First-principles data

* B6 C3 Th2 Y1 (space group P6/mmm): r²SCAN field gradient Vzz (Y) -2.45 ×10²¹ V/m², field gradient's asymmetry (Y) 0.00, field gradient Vzz (Th) -16.6 ×10²¹ V/m², field gradient's asymmetry (Th) 0.00, quadrupole coupling size (Th) 1250 MHz, highest NQR line (Th) 375 MHz
* Ta2Se3(10-1) (P2_1/m) grown on GeTe(11-20) (R3m): r2SCAN+rVV10 shortest distance across 3.03 Å, interface dipole 0.04 eV